[PBEsol] Rb2BaCd2Se4 in C2/m: unit cell volume = 588.7 Å³, number of atoms in the cell = 18, volume per atom = 32.71 Å³
[r2SCAN] AgNiO2 in No. 11: unit cell volume = 94.56 Å³, number of formula units Z = 2, volume per atom = 11.82 Å³
[r2SCAN+rVV10] monoclinic B2S3: unit cell volume = 787.6 Å³, number of atoms in the cell = 40
[revPBE] Be4B in No. 129: cell volume V = 80.00 Å³, number of formula units Z = 2, volume per atom = 8.000 Å³
[MACE-MPA-0 (machine-learned potential)] AgGaSe2 in Ibam (remark: doubtful: it relaxed to a cell whose proportions differ from the given one's by over 8%): conventional cell volume (16 atoms) = 433.3 Å³
[PBE] CrPt4AuZn4 in No. 99: unit cell volume (10 atoms) = 149.0 Å³
[PET-OMat-S (machine-learned potential)] Nb3O7F in No. 65: volume of the unit cell = 278.3 Å³, number of atoms in the cell = 22
[r2SCAN] InAu2AsTe4 in No. 1: conventional cell volume (8 atoms) = 265.2 Å³
[r2SCAN+rVV10] CaSnBr4 in No. 12: volume of the conventional unit cell = 396.4 Å³, number of formula units Z = 2
[BLYP] Sr2ZnSn2OS6 in No. 113: volume of the conventional unit cell = 647.8 Å³, number of formula units Z = 2, volume per atom = 26.99 Å³
[Stillinger-Weber (force field)] Hg5S4Se in No. 119: cell volume = 513.9 Å³, number of formula units Z = 2, volume per atom = 25.70 Å³
[r2SCAN] La6Ru2RhAu in No. 146: volume of the conventional unit cell (hexagonal axes, 30 atoms) = 906.3 Å³
[PBE] CdZn4Se5 in R3m: unit cell volume (hexagonal axes) = 739.3 Å³, number of formula units Z = 3
[r2SCAN] antifluorite Sr2Si: cell volume (Z = 4) = 444.3 Å³
[r2SCAN+SOC] KCaIrH6 in No. 216: unit cell volume (36 atoms) = 426.7 Å³, volume per atom = 11.85 Å³
[HSE06] CuBe2InSe4 in No. 121: unit-cell volume = 331.4 Å³, number of atoms in the cell = 16, volume per atom = 20.71 Å³